With PET-OMat-S (machine-learned potential), we obtain for a neutral vacancy on the palladium sublattice (next to 4 Al and 8 Pt) in Pt₄Pd₃Al in I4/mmm, No. 139 (32-atom cell, from the pure elements) a defect formation enthalpy ΔHf of 0.9 eV.
Calculations on holes in Ca₃AsCl₃ in Pm3̄m, No. 221 with HSE06 with spin–orbit coupling yield a maximum S²σ/τ at 300 K of 5.3 ×10¹⁰ W/(m K² s), a maximum S²σ/τ at 600 K of 19 ×10¹⁰ W/(m K² s) and a maximum S²σ/τ at 900 K of 37 ×10¹⁰ W/(m K² s).
Calculations on LaPtGe₃ in P2/m, No. 10 with r2SCAN yield an enthalpy of formation of -0.8 eV/atom.
Calculations on Cu7V6O19 in P-1 with r2SCAN+U yield a hull distance of 0.0 meV/atom and a ρ_calc of 5.11 g/cm3.
Calculations on a vacancy on the lithium sublattice in wurtz-kesterite Li₂ZnSnSe₄ (site 2a at 0.25 0.34 0.76) with r2SCAN with HSE06 band edges (remark: further charges may be stable) yield a ZPL energy for electron capture by the 0 charge state of 1.85 eV, a Franck–Condon relaxation energy on electron trapping by the 0 charge state of 0.35 eV, a mean phonon energy ħω for electron capture at q = 0 of 22 meV, a S (Huang–Rhys, lower bound) for e⁻ capture at q = 0 of 15.9, a classical barrier for nonradiative electron capture in the 0 charge state of 1.58 eV and a peak photon energy emitted if electron capture by the 0 charge state is radiative of 1.49 eV.
With r2SCAN, we obtain for Sc₂Ir₂O₇ in Fd3̄m, No. 227 a bulk modulus of 228 GPa.
With r2SCAN, we obtain for MnPtGe in Pnma, No. 62 a density of states at the Fermi energy of 0.29 per eV per atom.
Calculations on SnSi₂O₆ in C2/c, No. 15 with r2SCAN yield an O 2p orbital occupancy per atom of 5.1 and an oxygen 2p band centre (filled states only, valence band top at zero) of -2.59 eV.
With r2SCAN, we obtain for Rb₂AmO₄ in I4/mmm, No. 139 a magnetization M of 0.0 μB per atom.
Calculations on CuSi2BP4 in I-42m with r2SCAN yield a r2SCAN-calculated ε_inf of 11.56.
With r2SCAN+rVV10, we obtain for CaMgBi₂ in I4/mmm, No. 139 a density of states at the Fermi energy of 0.23 per eV per atom.
Calculations on holes in Zn₄B₆O₁₃ in I4̄3m, No. 217 with r2SCAN with spin–orbit coupling yield a maximum S²σ/τ at 300 K of 22 ×10¹⁰ W/(m K² s), a maximum S²σ/τ at 600 K of 25 ×10¹⁰ W/(m K² s) and a maximum S²σ/τ at 900 K of 24 ×10¹⁰ W/(m K² s).